DFT results

r²SCAN+rVV10 gives Tl2ThTe3 (space group C2/m) a unit-cell volume of 885.1 Å³ and a number of atoms in the cell of 24.
DFT (PBE) predicts that NaAsH6 (space group R-3m) has a unit-cell volume (hexagonal axes, Z = 3) of 228.9 Å³ and a volume per atom of 9.536 Å³.